Computed values

Q: What does LDA give for As2Cs2HgNa2 in No. 166?
A: The unit cell volume (hexagonal axes) is 709.8 Å³ and the number of atoms in the cell is 21.